| Formula | Space group | System | Method | Result |
|---|---|---|---|---|
| Ba2NiMnClF7 | P2_1/m | - | r²SCAN+U | energy above the convex hull 0.0 meV atom⁻¹; ρ 4.79 g/cm³ |
| Cs2HgS | Fm-3m | - | r²SCAN+rVV10 | formation energy from the elements -0.89 eV atom⁻¹ |
| Sr6Te3SeS2 | C2/m | hole-type charge carriers | r²SCAN with spin–orbit coupling | max. power factor/τ (Seebeck magnitude ≥ 100 μV/K, T = 300 K) 2.8 ×10¹⁰ W/(m K² s); max. power factor/τ (Seebeck magnitude ≥ 100 μV/K, T = 600 K) 9.3 ×10¹⁰ W/(m K² s) |
| Ca2MnPt2 | Immm | - | r²SCAN | total DOS at the Fermi energy calculated with SOC 0.50 per eV per atom; cohesive energy Ec including the spin-orbit interaction 4.37 eV atom⁻¹ |
| As2SO6 | P2_12_12 | - | r²SCAN+rVV10 and r²SCAN | vibrational frequency with the highest IR intensity 644 cm^-1; integrated intensity of the strongest infrared absorption band 1562 km/mol; total infrared intensity 7344 km/mol; wavenumber of the highest-lying longitudinal polar phonon 1304 cm^-1 |
| K3TlS3 | C2/m | - | r²SCAN+rVV10 shifted to the HSE06 gap | n∞ 2.01; optical dielectric constant 4.04; index of refraction n for 589 nm light 2.13; long-wavelength refractive-index anisotropy 0.144; optical anisotropy Δn (589 nm) 0.192; Abbe coefficient 9.1 |
| Co7LiCu4 | Pmm2 | - | TM | N(E) within ~0.4 eV of EF 0.833 states/eV per atom; spin polarisation near the Fermi level -60.25 %; highest spin magnetic moment among all atomic sites 1.672 μ_B |
| FeSeCl7 | P1 | - | r²SCAN+U+rVV10 | energy above the convex hull 19 meV atom⁻¹; ρ 2.66 g/cm³ |
| Bi2Se3 | P-3m1 | - | r²SCAN+rVV10 shifted to the HSE06 gap | refractive index at 589 nm (E ⊥ c) 5.72; refractive index for 589 nm light polarised parallel to the c-axis 4.70 |
| lutetium orthoniobate | I4_1/a | on the lattice of LuBiO4 | HSE06 | computed electronic band gap 5.42 eV |
| Y2ScSiC | Cmcm | - | r²SCAN | formation energy from the elements -0.64 eV atom⁻¹ |
| Zr3Fe(100) slab | Cmcm | 4.9 Å film | PBEsol+DMFT | maximum dynamically screened moment of a d shell in the paramagnetic state 1.791 μ_B; largest unscreened (instantaneous) d-shell local moment 2.329 μ_B; m*/m_band 2.035 |
| YMg11 | I4_1/amd | - | r²SCAN | reflectance (λ = 450 nm) 81 %; reflectance (λ = 550 nm) 81 %; reflectance (λ = 633 nm) 81 %; reflectance (λ = 650 nm) 81 % |
| Rb5GdO4 | Pmmn | - | r²SCAN+rVV10 | average Bader charge of Rb 0.79 e; average Bader charge of Gd 1.91 e; average Bader charge of O -1.46 e |
| C11H14ClNO3S | P-1 | - | r²SCAN+rVV10 | N 2p orbital occupancy per atom 4.1; VBM-referenced center of mass of the occupied N 2p partial DOS -5.52 eV; S 3p orbital occupancy per atom 1.6; VBM-referenced center of mass of the occupied S 3p partial DOS -7.46 eV; Cl 3p orbital occupancy per atom 5.0; VBM-referenced center of mass of the occupied Cl 3p partial DOS -2.80 eV |
| Ni5Al6 | Immm | - | isotropic Eliashberg theory in r²SCAN | isotropic Eliashberg Tc (r2SCAN, SOC-corrected where applicable) 0.0 K |